DFT results

Q: What does WC give for tetragonal Cd2 Ga1 Na1 O4 in I-42m, tetragonal (remark: doubtful: it relaxed to a cell whose proportions differ from the given one's by over 8%)?
A: The cell volume is 232.4 Å³ and the number of atoms in the cell is 16.

Task: estimate the r2SCAN result for tetragonal Cu1 Ru1 Sc2 in P4/mmm, tetragonal.
Answer: cell volume (4 atoms) 66.88 Å³

Task: estimate the r2SCAN result for orthorhombic Hg4 S1 Se2 Te1 in Amm2, orthorhombic.
Answer: cell volume (16 atoms) 481.5 Å³ and volume per atom 30.09 Å³

Task: estimate the SevenNet-0 (machine-learned potential) result for tetragonal Al1 Bi2 O6 V1 in P4/mmm, tetragonal.
Answer: cell volume (Z = 1) 117.8 Å³ and volume per atom 11.78 Å³

Q: What does LDA give for D022 VPd3 in I4/mmm?
A: The cell volume (Z = 2) is 109.5 Å³.

Task: estimate the PBEsol result for tetragonal O10 P2 Ta1 V1 in P4mm, tetragonal.
Answer: cell volume (Z = 1) 162.5 Å³ and volume per atom 11.61 Å³

Task: estimate the PBE result for AuBe in Pm-3m.
Answer: cell volume 25.98 Å³ and number of atoms in the cell 2

Q: What does PET-MAD-S 1.6 (machine-learned potential) give for monoclinic Ge1 Nb4 Si3 W2 in Cm, monoclinic?
A: The cell volume (40 atoms) is 616.6 Å³ and the volume per atom is 15.42 Å³.